Computed values

Within GGA-PBEsol, Ba4Tl3InAs4 in Cm is found to have a unit cell volume (24 atoms) of 782.5 Å³ and a volume per atom of 32.60 Å³.

Within r2SCAN+U, spinel Fe<sub>2</sub>GeO<sub>4</sub> is found to have a unit-cell volume (Z = 8) of 600.3 Å³.

Mg<sub>2</sub>Fe<sub>3</sub>Si<sub>3</sub>N<sub>8</sub> in No. 81 was studied in r²SCAN, where its unit cell volume (16 atoms) equals 170.7 Å³.

Ta2SiGe in Cmmm was studied in r2SCAN-L, where its cell volume V equals 130.5 Å³, its number of formula units Z equals 2 and its volume per atom equals 16.31 Å³.

Gd<sub>2</sub>CuO<sub>4</sub> in No. 139 was studied in r²SCAN, where its conventional cell volume (Z = 2) equals 178.6 Å³.

zincblende SiGe was studied in PET-OMat-S (machine-learned potential), where its unit cell volume (8 atoms) equals 175.6 Å³.

Within r²SCAN, Ba<sub>6</sub>Ni<sub>2</sub>O<sub>9</sub> in No. 47 is found to have a unit cell volume of 290.0 Å³ and a number of atoms in the cell of 17.

Hg<sub>3</sub>Zn<sub>3</sub>S<sub>2</sub>Se<sub>4</sub> in No. 8 was studied in MACE-MPA-0 (machine-learned potential), where its unit cell volume (Z = 2) equals 622.5 Å³.

Within SevenNet-0+D3(BJ) (machine-learned potential), SrCaTi<sub>2</sub>O<sub>6</sub> in No. 225 is found to have a volume of the unit cell (40 atoms) of 471.1 Å³.

Within GGA-PBEsol, Li<sub>5</sub>PS<sub>4</sub>Cl<sub>2</sub> in No. 38 is found to have a unit cell volume of 433.5 Å³ and a number of atoms in the cell of 24.

Within rev-vdW-DF2, TiTaS4 in P-3m1 is found to have a cell volume V (Z = 1) of 113.2 Å³.

Within LAK, SbB3O6 in C2 is found to have a conventional cell volume of 222.5 Å³ and a number of formula units Z of 2.

Within r2SCAN+rVV10, BiCu(CO3)2 in P212121 is found to have a conventional cell volume of 534.8 Å³ and a number of atoms in the cell of 40.

Within r²SCAN, Ba<sub>2</sub>CuAu<sub>3</sub> in No. 69 is found to have a cell volume (48 atoms) of 1320 Å³.

Within r2SCAN+rVV10, BaAg<sub>2</sub>BiSb in No. 129 is found to have a conventional cell volume (10 atoms) of 277.4 Å³.

V in No. 194 was studied in r²SCAN, where its unit cell volume (12 atoms) equals 162.8 Å³.